Computed values

## Sr2Pt4GaSn3 [P-4m2]
DFT-r2SCAN results
colour parameter L*: 83
redness (a*): -2
colour coordinate b*: 11
C* (CIELAB color): 12

## V4GaSiC2 [P-6m2]
DFT-r2SCAN results
colour parameter L*: 74
redness (a*): 1
colour coordinate b*: -2
C* (CIELAB color): 3

## WMnFe4 [F-43m]
DFT-r2SCAN results
colour parameter L*: 82
redness (a*): -1
colour coordinate b*: 5
C* (CIELAB color): 5

## MgIr3 [Imm2]
DFT-r2SCAN results
colour parameter L*: 83
redness (a*): 1
colour coordinate b*: 0.00
C* (CIELAB color): 1

## PtAg6 [R-3m]
DFT-r2SCAN results
colour parameter L*: 85
redness (a*): 3
colour coordinate b*: 4
C* (CIELAB color): 5

## Ba2MgAl2 [C2/m]
DFT-r2SCAN results
colour parameter L*: 77
redness (a*): -1
colour coordinate b*: -1
C* (CIELAB color): 1

## Y4Bi2PTe [P2/m]
r²SCAN+rVV10 results
colour parameter L*: 65
redness (a*): 3
colour coordinate b*: -5
C* (CIELAB color): 6

## Y2P [Pnma]
DFT-r2SCAN results
colour parameter L*: 68
redness (a*): 7
colour coordinate b*: 2
C* (CIELAB color): 7

## MgHf2Pd9 [P4/mmm]
DFT-r2SCAN results
colour parameter L*: 81
redness (a*): -1
colour coordinate b*: -4
C* (CIELAB color): 4

## Mg5CuAu4 [P4/mmm]
DFT-r2SCAN results
colour parameter L*: 95
redness (a*): -1
colour coordinate b*: 0.00
C* (CIELAB color): 1

## Ba2RhAu [P21/m]
DFT-r2SCAN results
colour parameter L*: 76
redness (a*): 0.00
colour coordinate b*: -1
C* (CIELAB color): 1

## NiAl14 [P42/mnm]
DFT-r2SCAN results
colour parameter L*: 95
redness (a*): 0.00
colour coordinate b*: 1
C* (CIELAB color): 1